Simulation summary

r²SCAN+rVV10 gives In2GaBi [P4/mmm] a volume of the unit cell (4 atoms) of 101.2 Å³. SevenNet-l3i5 (machine-learned potential) gives cubic spinel Zn2GeO4 [Fd-3m] a volume of the unit cell of 604.6 Å³ and a number of formula units Z of 8.